Calculated properties

Calculations on P-6m2 MoP(0001) on a Fm-3m SnF3(111) substrate, lattice match 3 with r²SCAN+rVV10 (remark: this method failed a lab check: work of separation) yield a work of separation of 1.74 J/m².
With PET-MAD-S 1.6 (machine-learned potential), we obtain for Mg5Ag6In [Immm, orthorhombic] a volume of 18.2 Å³/atom.